Simulation summary

formula & space group & theory & result \\
\hline
monoclinic PdCrSe3 & No. 11 & r2SCAN+rVV10 & volume of the unit cell (Z = 4) 392.8 Å³ \\
cubic Sc6CBi2 & No. 225 & r²SCAN & volume of the unit cell 764.3 Å³; number of atoms in the cell 36 \\